Calculated properties

When trigonal LaAgCdAs2 [P3m1] (at the lattice parameters of LaAgCdP2) is calculated with hybrid DFT (HSE06), the computed band gap is 0.94 eV.
When Al0.6Si0.23Ta0.17O1.78 glass is calculated with r2SCAN+rVV10 (remark: a learned potential made the glass; this method failed its lab check; its conductivities tend to be low), the Allen-Feldman thermal conductivity (100 K) is 0.400 W/(m K), the Allen-Feldman thermal conductivity (150 K) is 0.595 W/(m K), the Allen-Feldman thermal conductivity (200 K) is 0.740 W/(m K), the Allen-Feldman thermal conductivity (250 K) is 0.848 W/(m K), the Allen-Feldman thermal conductivity (400 K) is 1.03 W/(m K) and the Allen-Feldman thermal conductivity (500 K) is 1.10 W/(m K).
When Hg2Zn3S2Te3 [R3m] (+0.5% biaxial strain in the (10-10) plane) is calculated with DFT (r2SCAN), the energy relative to the unstrained cell is 0.334 meV/atom and the mean in-plane stress, positive in tension is 0.405 GPa.
We ran r2SCANh on monoclinic La4Ti3O12 [P2_1/c] and found that its formation energy is -3.64 eV/atom.
When tetragonal LaZr2Pd9 [P4/mmm] is calculated with DFT (r2SCAN), the highest phonon energy is 27 meV.
We ran DFT (r2SCAN) on AgPdAuO4 [Imma] and found that its volume is 13.3 Å³/atom.
When SiGe2C [P3m1] is calculated with DFT (r2SCAN), the density of states within about 0.2 eV of the Fermi level is 0.248 states/eV per atom.
We ran N12 on orthorhombic Co10SiGe [Imm2] and found that its formation energy is -0.21 eV/atom.